First-principles data

compound, symmetry, functional, result
ZnS, "P3m1, trigonal", PBE, cell volume V 646.3 Å³; number of formula units Z 16; volume per atom 20.20 Å³
Nb2CN, "Pmma, orthorhombic", r2SCAN+SOC, cell volume V (Z = 2) 87.23 Å³; volume per atom 10.90 Å³
Cu16Al16SnTe15S16, P1, B3LYP, cell volume V (64 atoms) 1530 Å³; volume per atom 23.91 Å³
SrCo2Ga2, "Fddd, orthorhombic", r2SCAN+rVV10, cell volume V (Z = 8) 716.8 Å³; volume per atom 17.92 Å³
Cr3MoO12, "R-3, rhombohedral", PET-OMAD-S (machine-learned potential), cell volume V (hexagonal axes) 521.3 Å³; number of formula units Z 3
Rb2AgPdF6, "Fm-3m, cubic", r2SCAN, cell volume V 652.8 Å³; number of atoms in the cell 40
Sc2Pb3Ge, "Pm, monoclinic", optPBE-vdW, cell volume V 149.0 Å³; number of atoms in the cell 6; volume per atom 24.84 Å³
PdPb, "P6_3/mmc, hexagonal", r2SCAN, cell volume V (Z = 2) 88.04 Å³; volume per atom 22.01 Å³
ZrSi2O6, "C2, monoclinic", PBEsol, cell volume V 280.6 Å³; number of formula units Z 2
Sr2ZnUO6, P21/c, r2SCAN, cell volume V (Z = 2) 277.0 Å³
Mg5SSe4, Immm, HSE06, cell volume V (20 atoms) 394.5 Å³
Cu5In2S7, "C2, monoclinic", r2SCAN, cell volume V (Z = 2) 543.8 Å³
Y2ScAu, "Imm2, orthorhombic", PBEsol, cell volume V (Z = 2) 198.4 Å³; volume per atom 24.81 Å³
Y3Ru6Sn5, "Immm, orthorhombic", r2SCAN, cell volume V (Z = 2) 561.4 Å³
W2Cu, "Fm-3m, cubic", PBEsol, cell volume V 191.0 Å³; number of formula units Z 4
SnAl7, "P4/mmm, tetragonal", PBEsol, cell volume V (8 atoms) 140.9 Å³